First-principles data

We ran DFT (PBE) on rhombohedral Na₂Yb₇As₆ in R3̄ and found that its formation energy is -1.01 eV/atom. We ran DFT (r2SCAN) on rhombohedral Al₆Si₄C₇N₂ in R3̄m and found that its formation energy is -0.45 eV/atom. When tetragonal Rb₃Cr(O₂)₄ in I4̄2m is calculated with DFT (r2SCAN), the formation energy is -1.26 eV/atom. When cubic TiNbMoAl in F4̄3m is calculated with DFT (PBE), the formation energy is -0.24 eV/atom. Measurements on WB (tetragonal, I41/amd) find a formation enthalpy of -71.1 kJ/mol, or -0.368 eV/atom (298 K). We ran DFT (r2SCAN) on orthorhombic WB and found that its formation energy is -0.36 eV/atom. When tetragonal Lu₂Ni₂In in P4/mbm is calculated with DFT (r2SCAN), the formation energy is -0.52 eV/atom. We ran DFT (r2SCAN) on NbPtAu in P4mm and found that its formation energy is -0.43 eV/atom. When tetragonal Ta₃Be₂ in P4/mbm is calculated with DFT (r2SCAN), the formation energy is -0.20 eV/atom. We ran r2SCAN+U on monoclinic KCrHfO₄ in Pm and found that its formation energy is -2.86 eV/atom. We ran DFT (r2SCAN) on Na2CeF6 in P321 and found that its formation energy is -3.60 eV/atom. When tetragonal CsOsTeO₆ in P4₁22 is calculated with HSE06+D3, the formation energy is -1.23 eV/atom. We ran DFT (r2SCAN) on SrHgPb in P3m1 and found that its formation energy is -0.55 eV/atom. When BaSrI2F2 in P4mm is calculated with rev-vdW-DF2, the formation energy is -2.98 eV/atom. We ran r2SCAN+U on LaFeO4 in I41/amd and found that its formation energy is -2.17 eV/atom. We ran optB86b-vdW on orthorhombic SnIBr in Pnma and found that its formation energy is -0.66 eV/atom. When trigonal Ac₂AsBr₂ in P3̄m1 is calculated with vdW-DF3-opt2, the formation energy is -1.77 eV/atom. We ran WC on tetragonal ordered Sn₀.₅Ge₀.₅S in P4/nmm (remark: doubtful: it includes the strain energy of another functional's geometry) and found that its formation energy is -0.23 eV/atom. When tetragonal AcSI in P4/nmm is calculated with DFT (r2SCAN), the formation energy is -2.27 eV/atom. When orthorhombic CsLa₂CuSe₄ in Cmcm is calculated with DFT (r2SCAN), the formation energy is -1.84 eV/atom. We ran DFT (r2SCAN) on trigonal Ce₂N₂Se in P3̄m1 and found that its formation energy is -1.90 eV/atom. We ran DFT (r2SCAN) on Ta12Re4PdSe2 in I4/mmm and found that its formation energy is -0.38 eV/atom. Measurements on MgSe (phase not stated) find a formation enthalpy of -272.9 kJ/mol. When B4 MgSe is calculated with PBE+D3(BJ) (remark: doubtful: it includes the strain energy of another functional's geometry), the formation energy is -1.23 eV/atom. We ran DFT (r2SCAN) on orthorhombic Ca₂Pd₂NH in Pmmm and found that its formation energy is -0.65 eV/atom. We ran DFT (r2SCAN) on La2(CN2)NBr in Cmmm and found that its formation energy is -1.52 eV/atom.